Simulation summary

[r2SCAN] IrSbS (Pca21): absolute value of eQV_zz/h at the sulfur nucleus = 3.92 MHz, highest NQR transition frequency for S = 2.02 MHz
[r2SCAN] Ag2GeTeO6 (R3): strongest IR peak position = 514 1/cm, I_IR of the strongest band = 2211 km/mol, total infrared intensity = 5639 km/mol, ω_LO,max = 699 1/cm
[r2SCAN+U+rVV10] MoTlCl6 (R-3m): Curie point T_c = 11 K, T_ord (mean field) = 16 K, asymptotic Curie temperature = 16 K, total magnon bandwidth W_mag = 17 meV, spin wave stiffness parameter D_sw = 41 meV Å², exchange stiffness coefficient = 0.08 pJ/m
[r2SCAN] Ga4Ag4Y3 (Immm): Y 4d partial density of states at the Fermi level per eV per Y atom = 0.80, Ag 4d partial density of states at the Fermi level per eV per Ag atom = 0.070, Ga 4s partial density of states at the Fermi level per eV per Ga atom = 0.027, Ga 4p partial density of states at the Fermi level per eV per Ga atom = 0.40
[HSE06] cadmium pyroborate (P-1), H_i: (+1/-1) thermodynamic transition level above the valence band edge = 3.84 eV, (+1/-1) thermodynamic transition level below the conduction band edge = 0.51 eV
[r2SCAN+rVV10] ordered MgTe0.25Se0.75 (R3m): bulk modulus K = 47 GPa
[r2SCAN] MgCa2P2 (Cmc21), at 600 K: 3rd-order/2nd-order force ratio in percent for thermal displacements with classical statistics = 23, four-phonon share of heat-carrying phonon scattering in per cent = 8, 100 × κ_C/(κ_P + κ_C) = 15
[BLYP] double perovskite barium zinc tungstate, +1.2% biaxial strain in the (110) plane: energy difference ΔE with respect to the unstrained lattice = 2.723 meV/atom, average in-plane normal stress (+ tensile, − compressive) = 2.509 GPa
[r2SCAN with HSE06 band edges] Mg2TiO4 (P4122), Al on Ti's site: ZPL energy for electron capture by the 0 charge state = 4.03 eV, relaxation energy for electron capture in charge state 0 = 1.41 eV, average phonon energy for electron capture in charge state 0 = 66 meV, Huang–Rhys factor (lower bound) for electron capture in the 0 charge state = 21.5, emission maximum assuming radiative electron capture by a center of charge 0 = 2.62 eV
[r2SCAN] GeAs2O4 (P21/c): V/N = 16 Å³/atom
[r2SCAN+rVV10] Sn5SbTe4 (I4/m): mean Sn Bader volume = 25.6 Å3, mean Sb Bader volume = 33.9 Å3, mean Te Bader volume = 36.6 Å3
[r2SCAN] Pd2FeSe2 (Ibam), V_Se (q = 0), Se-rich: E_form = 1.9 eV
[r2SCAN+rVV10, corrected for spin-orbit coupling] orthorhombic bismuth tungstate (Pca21): calculated minimum vertical gap between the valence and conduction bands = 2.43 eV
[r2SCAN with HSE06 band edges] Mg2Si2As3P (C2), O_P: photoluminescence linewidth at 300 K for recombination of a valence-band hole with the defect in charge state 0 = 0.35 eV
[r2SCAN+rVV10 with HSE06 band edges] Hf3Ge2 (100) (P4/mbm)/RbBr (110) (Fm-3m) Schottky contact (remark: this method failed a lab check: a barrier's change between two metals on one substrate): φ_Bn = 0.62 eV, φ_Bp = 4.74 eV
[r2SCAN with hybrid band edges] a-Ga0.8Nb0.2O1.7 on 4H-SiC (remark: a learned potential made the glass): valence band step from Ga0.8Nb0.2O1.7 to 4H-SiC = 2.632 eV
[r2SCAN] BaEuAl4O8 (P-31m): absolute value of eQV_zz/h at the europium nucleus = 266 MHz, highest NQR transition frequency for Eu = 79.7 MHz, EFG V_zz (Al) = 0.46 ×10²¹ V/m², asymmetry parameter of the electric field gradient at Al = 0.00, absolute value of eQV_zz/h at the aluminum nucleus = 1.62 MHz, highest NQR transition frequency for Al = 0.486 MHz
[r2SCAN] BaLaON (Pca21), at 300 K: phonon frequency at 50% of cumulative κ_lat (grain size 100 nm) = 63 1/cm, phonon frequency at 90% of cumulative κ_lat (grain size 100 nm) = 127 1/cm
[r2SCAN+U+rVV10] CoAgTlCl4 (I-4): hole eff. mass (ab plane) = 3.1 m₀, effective hole mass along the crystallographic c axis = 4.0 m₀
[rVV10] N2S3O2 (C2/c), at 2 GPa: softest optical mode frequency at q = 0 (negative if unstable) = 39.00 1/cm
[r2SCAN] CaAmO(BO3) (Pnma): convex hull distance ΔE_hull = 10 meV/atom, crystal binding energy relative to isolated atoms = 6.26 eV per atom, crystal density = 6.19 g/cc, DFT+SOC formation energy = -3.147 eV per atom
[r2SCAN+rVV10] HgKCsCl4 (P21/m): V/N = 33 Å³/atom
[r2SCAN+SOC] ZnNdSbO (P4/nmm), n-type carriers (remark: The undoped crystal's own electrons and holes change the coefficient by 10 μV/K or more up to 10¹⁹ per cm³ at 600 K and up to 10¹⁹ at 900 K, and the second set's often at heavier doping and lower temperature too. Those values hang on the gap, and on giving electrons and holes the same relaxation time. r2SCAN usually makes a gap too narrow. In the DFT code and without spin-orbit coupling, HSE06 gives these bands a gap of 0.83 eV): maximum PF/τ at 300 K with a Seebeck coefficient of at least 100 μV/K in magnitude = 4.1 ×10¹⁰ W/(m K² s), maximum PF/τ at 600 K with a Seebeck coefficient of at least 100 μV/K in magnitude = 10 ×10¹⁰ W/(m K² s), maximum PF/τ at 900 K with a Seebeck coefficient of at least 100 μV/K in magnitude = 33 ×10¹⁰ W/(m K² s)
[r2SCAN+U] Ba4SrFeSb2O12 (Fmm2) (remark: the magnetic order is undecided): net magnetization = 0.0 Bohr magnetons per atom
[r2SCAN] Ca8Cu3In4N5 (Immm): C44 = 41.7 GPa, C55 = 32.4 GPa, C66 = 31.6 GPa
[r2SCAN shifted to the HSE06 gap] FrClF3 (I4/mmm): photon energy at which the direct absorption coefficient reaches 1 μm⁻¹ = 4.66 eV, calculated absorption edge offset above E_g = 0.02 eV, photon energy at which the direct absorption coefficient reaches 10 μm⁻¹ = 4.66 eV, 589 nm absorption coefficient due to k-conserving transitions = 0.00 per μm, ideal solar cell efficiency η (thickness L = 0.5 μm, direct absorption) = 0.0 %
[r2SCAN] AuPt2Mn (I4/mmm): imaginary part of the interband dielectric function at 3 eV = 13, imaginary part of the interband dielectric function at 5 eV = 5.3
[r2SCAN] CeCu4Al8 (I4/mmm): largest local spin moment inside an integration sphere = 0.90 Bohr magnetons
[r2SCAN+U] Li3CrO4 (P212121): convex hull distance ΔE_hull = 6 meV/atom, crystal density = 2.67 g/cc
[WC] MnTi2CrZr2 (Cmcm) (remark: doubtful: it includes the strain energy of another functional's geometry): heat of formation = -0.1 eV per atom
[PET-OMAD-S (machine-learned potential)] InZr2Mg (Fm-3m): V/N = 21 Å³/atom
[r2SCAN+rVV10] Sr3EuN2I2 (P3m1): average partial charge on strontium by Bader partitioning = 1.41 e, average partial charge on europium by Bader partitioning = 1.37 e, average partial charge on nitrogen by Bader partitioning = -1.98 e, average partial charge on iodine by Bader partitioning = -0.82 e